DFT results

GeO₂, Agᵢ diffusion, rutile, singly positive by DFT-r2SCAN (remark: this method missed its lab check) => activation energy for migration along [0 0 1] 0.16 eV